First-principles data

Q: What does r2SCAN give for Zr$_{3}$NbSn$_{2}$C$_{2}$ [P3m1, #156]?
A: The states at the Fermi level per eV per atom of its element (Zr 4d) is 0.56, the states at the Fermi level per eV per atom of its element (Nb 4d) is 1.30, the states at the Fermi level per eV per atom of its element (Sn 5s) is 0.026, the states at the Fermi level per eV per atom of its element (Sn 5p) is 0.25 and the states at the Fermi level per eV per atom of its element (C 2p) is 0.068.

Q: What does r2SCAN give for CrFe$_{3}$ [Immm, #71]?
A: The states at the Fermi level per eV per atom of its element (Cr 3d) is 1.03 and the states at the Fermi level per eV per atom of its element (Fe 3d) is 0.50.

Task: estimate the r2SCAN result for MnFe$_{6}$Ga [P-6m2, #187].
Answer: states at the Fermi level per eV per atom of its element (Mn 3d) 0.27, states at the Fermi level per eV per atom of its element (Fe 3d) 0.68, states at the Fermi level per eV per atom of its element (Ga 4s) 0.017 and states at the Fermi level per eV per atom of its element (Ga 4p) 0.32

Task: estimate the r2SCAN result for Y$_{6}$CP$_{2}$ [P2$_{1}$/c, #14].
Answer: states at the Fermi level per eV per atom of its element (Y 4d) 0.52, states at the Fermi level per eV per atom of its element (C 2p) 0.10 and states at the Fermi level per eV per atom of its element (P 3p) 0.053

Task: estimate the r2SCAN result for Sr$_{2}$Mn$_{3}$Bi$_{2}$O$_{2}$ [I4/mmm, #139].
Answer: states at the Fermi level per eV per atom of its element (Sr 4d) 0.094, states at the Fermi level per eV per atom of its element (Mn 3d) 0.33, states at the Fermi level per eV per atom of its element (Bi 6s) 0.003, states at the Fermi level per eV per atom of its element (Bi 6p) 0.007 and states at the Fermi level per eV per atom of its element (O 2p) 0.052

Q: What does r2SCAN give for Ca5Mg3 [Cmmm]?
A: The states at the Fermi level per eV per atom of its element (Ca 3d) is 0.91.

Q: What does r2SCAN give for La5In3O [I4/mcm]?
A: The states at the Fermi level per eV per atom of its element (La 5d) is 0.60, the states at the Fermi level per eV per atom of its element (La 4f) is 0.056, the states at the Fermi level per eV per atom of its element (In 5s) is 0.013, the states at the Fermi level per eV per atom of its element (In 5p) is 0.33 and the states at the Fermi level per eV per atom of its element (O 2p) is 0.021.

Q: What does r2SCAN give for Y$_{6}$Se$_{2}$S$_{3}$ [R-3m, #166]?
A: The states at the Fermi level per eV per atom of its element (Y 4d) is 0.78, the states at the Fermi level per eV per atom of its element (Se 4p) is 0.074 and the states at the Fermi level per eV per atom of its element (S 3p) is 0.073.

Task: estimate the r2SCAN result for Mn$_{2}$RuIr$_{6}$ [P-1, #2].
Answer: states at the Fermi level per eV per atom of its element (Mn 3d) 0.60, states at the Fermi level per eV per atom of its element (Ru 4d) 1.10 and states at the Fermi level per eV per atom of its element (Ir 5d) 0.91

Q: What does r2SCAN give for Hf4NbGa3 [I4/mcm]?
A: The states at the Fermi level per eV per atom of its element (Hf 5d) is 0.92, the states at the Fermi level per eV per atom of its element (Nb 4d) is 0.79, the states at the Fermi level per eV per atom of its element (Ga 4s) is 0.020 and the states at the Fermi level per eV per atom of its element (Ga 4p) is 0.22.

Q: What does r2SCAN give for Ti4Co4Ge7 [I4/mmm]?
A: The states at the Fermi level per eV per atom of its element (Ti 3d) is 0.99, the states at the Fermi level per eV per atom of its element (Co 3d) is 0.78, the states at the Fermi level per eV per atom of its element (Ge 4s) is 0.016 and the states at the Fermi level per eV per atom of its element (Ge 4p) is 0.14.

Q: What does r2SCAN give for ordered Ta$_{0.5}$Nb$_{2.5}$Ru$_{2}$ [C2/m, #12]?
A: The states at the Fermi level per eV per atom of its element (Ta 5d) is 0.57, the states at the Fermi level per eV per atom of its element (Nb 4d) is 0.74 and the states at the Fermi level per eV per atom of its element (Ru 4d) is 0.56.

Task: estimate the r2SCAN result for ordered V$_{3}$W$_{0.5}$Mo$_{0.5}$ [Amm2, #38].
Answer: states at the Fermi level per eV per atom of its element (V 3d) 1.13, states at the Fermi level per eV per atom of its element (W 5d) 0.43 and states at the Fermi level per eV per atom of its element (Mo 4d) 0.42

Q: What does r2SCAN give for TaNi$_{12}$Ga$_{3}$ [P4/mmm, #123]?
A: The states at the Fermi level per eV per atom of its element (Ta 5d) is 0.17, the states at the Fermi level per eV per atom of its element (Ni 3d) is 0.58, the states at the Fermi level per eV per atom of its element (Ga 4s) is 0.059 and the states at the Fermi level per eV per atom of its element (Ga 4p) is 0.10.

Task: estimate the r2SCAN result for Ag4ZnGa [Pmm2].
Answer: states at the Fermi level per eV per atom of its element (Ag 4d) 0.037, states at the Fermi level per eV per atom of its element (Zn 3d) 0.004, states at the Fermi level per eV per atom of its element (Ga 4s) 0.074 and states at the Fermi level per eV per atom of its element (Ga 4p) 0.35

Q: What does r2SCAN give for Mn2Fe2NiIrGa2 [P-4m2]?
A: The states at the Fermi level per eV per atom of its element (Mn 3d) is 0.46, the states at the Fermi level per eV per atom of its element (Fe 3d) is 1.12, the states at the Fermi level per eV per atom of its element (Ni 3d) is 0.40, the states at the Fermi level per eV per atom of its element (Ir 5d) is 0.55, the states at the Fermi level per eV per atom of its element (Ga 4s) is 0.026 and the states at the Fermi level per eV per atom of its element (Ga 4p) is 0.23.

Task: estimate the r2SCAN result for ordered MgGa$_{4.5}$Al$_{0.5}$ [P4/mmm, #123].
Answer: states at the Fermi level per eV per atom of its element (Ga 4s) 0.11, states at the Fermi level per eV per atom of its element (Ga 4p) 0.27 and states at the Fermi level per eV per atom of its element (Al 3p) 0.20

Q: What does r²SCAN+rVV10 give for V$_{4}$SbTe$_{8}$ [F-43m, #216]?
A: The states at the Fermi level per eV per atom of its element (V 3d) is 1.75, the states at the Fermi level per eV per atom of its element (Sb 5s) is 0.12, the states at the Fermi level per eV per atom of its element (Sb 5p) is 0.40, the states at the Fermi level per eV per atom of its element (Te 5s) is 0.020 and the states at the Fermi level per eV per atom of its element (Te 5p) is 0.21.

Task: estimate the r²SCAN+U result for SrCa$_{7}$Mn$_{5}$Ti$_{3}$O$_{23}$ [P1, #1].
Answer: states at the Fermi level per eV per atom of its element (Sr 4d) 0.002, states at the Fermi level per eV per atom of its element (Ca 3d) 0.002, states at the Fermi level per eV per atom of its element (Mn 3d) 0.19, states at the Fermi level per eV per atom of its element (Ti 3d) 0.006 and states at the Fermi level per eV per atom of its element (O 2p) 0.027

Task: estimate the r2SCAN result for La6Au5Ge [Immm].
Answer: states at the Fermi level per eV per atom of its element (La 5d) 1.01, states at the Fermi level per eV per atom of its element (La 4f) 0.11, states at the Fermi level per eV per atom of its element (Au 5d) 0.080, states at the Fermi level per eV per atom of its element (Ge 4s) 0.025 and states at the Fermi level per eV per atom of its element (Ge 4p) 0.30

Task: estimate the r2SCAN result for Ir5Sn7 [I4mm].
Answer: states at the Fermi level per eV per atom of its element (Ir 5d) 0.37, states at the Fermi level per eV per atom of its element (Sn 5s) 0.073 and states at the Fermi level per eV per atom of its element (Sn 5p) 0.21

Task: estimate the r2SCAN result for NiRh$_{4}$ [Immm, #71].
Answer: states at the Fermi level per eV per atom of its element (Ni 3d) 1.20 and states at the Fermi level per eV per atom of its element (Rh 4d) 1.29

Task: estimate the r2SCAN result for Cu$_{3}$Au$_{2}$Ga$_{2}$ [C2/m, #12].
Answer: states at the Fermi level per eV per atom of its element (Cu 3d) 0.090, states at the Fermi level per eV per atom of its element (Au 5d) 0.083, states at the Fermi level per eV per atom of its element (Ga 4s) 0.10 and states at the Fermi level per eV per atom of its element (Ga 4p) 0.34

Task: estimate the r2SCAN result for Sc$_{2}$PdSi [Amm2, #38].
Answer: states at the Fermi level per eV per atom of its element (Sc 3d) 0.58, states at the Fermi level per eV per atom of its element (Pd 4d) 0.096 and states at the Fermi level per eV per atom of its element (Si 3p) 0.29